crystal  space group  case  theory  remark  result
GdFeTeO6  P-31c  -  r²SCAN+U  -  formation energy -2.17 eV/atom
Ni2IrZn  Pmm2  -  DFT-r2SCAN  -  bare intraband plasma frequency ħω_p 4.60 eV; lowest unscreened intraband plasma energy over electric-field directions 3.93 eV; lowest volume plasmon energy Ep 14.45 eV; −ε1/ε2 at 633 nm 0.43; αs (opaque sample) 32 %; T_vis of a 10 nm film 19 %
CoGeOS  P21/m, monoclinic  -  r²SCAN+rVV10  elastically unstable  elastic stiffness C11 115 GPa; elastic stiffness C12 82.5 GPa; elastic stiffness C13 12.8 GPa; elastic stiffness C22 103 GPa; elastic stiffness C23 4.4 GPa; elastic stiffness C33 25.6 GPa
Ni-Au compound NiAu  P4/nmm, tetragonal  under 4 GPa  DFT-PBEsol  -  density of states N(E) averaged over approximately EF ± 0.2 eV 1.032 states/eV per atom; mean Fermi speed 2.394 10⁵ m/s; spin polarization near the Fermi level -61.39 %; maximum site-projected spin moment 0.491 Bohr magnetons
Ag2CdSiTe2Se2  C2, monoclinic  -  r²SCAN+rVV10 and r²SCAN  signs depend on the cell's orientation  piezoelectric polarisation per unit strain, e14 -0.11 C/m2; piezoelectric polarisation per unit strain, e16 0.17 C/m2; piezoelectric polarisation per unit strain, e21 0.14 C/m2; piezoelectric polarisation per unit strain, e22 0.00 C/m2; piezoelectric polarisation per unit strain, e23 -0.17 C/m2; piezoelectric polarisation per unit strain, e25 -0.11 C/m2
C8H7KS2  P21/c  -  DFT-HSE06  -  computed band gap 2.74 eV
Li6UTi2N6 (lithium uranium titanium nitride)  P-31m, trigonal  -  DFT-r2SCAN  -  intraband plasma frequency 0.55 eV; √⟨v_F²⟩ 1.21 ×10⁵ m/s; ρλ 236 ×10⁻¹⁶ Ω m²; lowest plasma frequency ωp 0.06 eV; maximum Drude plasma frequency 0.67 eV; resistivity–mean free path product along the best axis 159 ×10⁻¹⁶ Ω m²
amorphous C69H13Si11O7 at 2.649 g/cm³  -  -  r²SCAN+rVV10  a learned potential made the glass  harmonic specific heat at 500 K 1.21 J/g·K; harmonic specific heat at 600 K 1.36 J/g·K
Ba3Mn2TaO9 (barium manganese tantalum oxide)  C2/m, monoclinic  -  r²SCAN+U  -  net spin moment 0.00 Bohr magnetons per atom
Ca3Pd7Sb4 (calcium palladium antimonide)  C2/m, monoclinic  -  DFT-r2SCAN  -  calcium 3d density of states at the Fermi energy per eV per calcium atom 0.24; palladium 4d density of states at the Fermi energy per eV per palladium atom 0.27; antimony 5s density of states at the Fermi energy per eV per antimony atom 0.033; antimony 5p density of states at the Fermi energy per eV per antimony atom 0.54
Hf-Mn-Rh compound Hf4Mn3Rh  P2/m, monoclinic  -  DFT-r2SCAN  -  DOS at EF with SOC 0.75 per eV per atom; E_coh (SOC) 5.13 eV/atom
Rh-Pd-In compound Rh3PdIn4  R-3m, rhombohedral  -  DFT-r2SCAN  -  zz component of the Pd electric-field-gradient tensor in its principal axis system 0.27 ×10²¹ V/m²; palladium electric field gradient (EFG) asymmetry parameter 0.00; magnitude of e²qQ/h at the Pd site 4.32 MHz; Pd NQR frequency ν_NQR (highest line) 1.30 MHz
AcHg2Al2  P4/nmm  -  DFT-r2SCAN  -  CIE L* 80; a* value 1; CIELAB b* 0.00; CIELAB chroma 1
Cs2LiRhF6 (cesium lithium rhodium fluoride)  Fm-3m, cubic  -  TPSSh  -  computed direct gap Eg,dir 3.478 eV
La4SnBi2  I-42d  -  r²SCAN+rVV10  -  maximum on-site magnetic moment 0.19 Bohr magnetons; saturation magnetic polarisation Js 0.09 T; magnitude of the spin polarization at the Fermi level 51 %; FM stabilisation energy against the most favourable competing order 6 meV per magnetic atom
CaAlSi  I41md  -  DFT-r2SCAN  -  reflectance at 450 nm 40 %; reflectance at 550 nm 39 %; reflectance at 633 nm 43 %; reflectance at 650 nm 43 %
CaCu3Ga5  Cmcm  -  DFT-r2SCAN  -  formation energy -0.21 eV/atom
RbH2I3O9  P1  interstitial H, in equilibrium with the phases into which the crystal would decompose  r²SCAN with HSE06 band edges  -  E_form at the VBM (q = +1) -1.19 eV; E_form at the VBM (q = 0) 1.84 eV; E_form at the VBM (q = -1) 4.08 eV
Ag3CuY4Te8  P-4  -  PET-OMat-S+D3(BJ) (machine-learned potential)  without LO-TO splitting  highest optical phonon frequency at Γ 198 1/cm
B2 CaCd  Pm-3m, cubic  -  DFT-r2SCAN  -  modulus of rigidity 20.0 GPa; Young's modulus of elasticity 50.4 GPa; Poisson's ratio (μ) 0.26; crystal density 4.55 g/cm^3; bulk modulus −V(∂P/∂V) 34.8 GPa; elastic anisotropy (universal index) 1.9
Cu-In-Ga compound Cu2In3Ga9  Immm, orthorhombic  -  DFT-r2SCAN  -  bare intraband plasma frequency ħω_p 6.65 eV; lowest unscreened intraband plasma energy over electric-field directions 6.18 eV; lowest volume plasmon energy Ep 13.19 eV; −ε1/ε2 at 633 nm 1.3; αs (opaque sample) 16 %; T_vis of a 10 nm film 10 %
La2SnTe  I41/amd  -  DFT-r2SCAN  -  net spin moment 0.00 Bohr magnetons per atom
a-As10Ge40S7Te43  -  -  r²SCAN+rVV10  a learned potential made the glass; its conductivities tend to be high  Cahill-Pohl minimum thermal conductivity at 300 K 0.31 W m⁻¹ K⁻¹; high-temperature amorphous limit of thermal conductivity (Cahill–Pohl) 0.31 W m⁻¹ K⁻¹; longitudinal elastic wave speed 2.56 km/s; transverse sound velocity 1.43 km/s
Ti-V-Mn compound Ti2V3Mn  R-3m, rhombohedral  -  DFT-r2SCAN  -  product of resistivity and electron mean free path along the least favourable axis 12.0 ×10⁻¹⁶ Ω m²
Li2CuP4O12  P-1, triclinic  -  DFT-r2SCAN  -  formation energy -2.23 eV/atom
Ni-Pd-Sn compound Ni4Pd13Sn3  P4/mmm, tetragonal  -  DFT-r2SCAN  -  computed band gap 0.00 eV
Li2BiSbS4  R-3m, rhombohedral  -  r²SCAN+rVV10  -  cell volume per atom 20.7 Å³ per atom
MnPd3O8 (manganese palladium oxide)  R-3m, rhombohedral  -  DFT-r2SCAN  -  energy separation to the next valence band of the same spin 0.00 eV
amorphous Al62Zr24Mg14 oxide  -  -  r²SCAN+rVV10  a learned potential made the glass  Cahill-Pohl minimum thermal conductivity at 300 K 1.3 W m⁻¹ K⁻¹; high-temperature amorphous limit of thermal conductivity (Cahill–Pohl) 1.6 W m⁻¹ K⁻¹; longitudinal elastic wave speed 7.06 km/s; transverse sound velocity 3.77 km/s
CaPS2Br  C2/m, monoclinic  -  rev-vdW-DF2  -  cell volume per atom 24.6 Å³ per atom
SrCaMnO4 (strontium calcium manganese oxide)  I4mm, tetragonal  neutral vacancy on the Sr sublattice, periodic cell with 28 atoms  DFT-r2SCAN  -  average outward movement of the atoms coordinating the defect site 0.068 Å; displacement d_max of the most displaced host atom 0.168 Å
Tb7RhBr12 (terbium rhodium bromide)  R-3, rhombohedral  -  r²SCAN+rVV10  -  elastic stiffness C11 44.3 GPa; elastic stiffness C12 13.6 GPa; elastic stiffness C13 12.0 GPa; elastic stiffness C33 18.3 GPa; elastic stiffness C44 16.9 GPa; elastic stiffness C14 7.2 GPa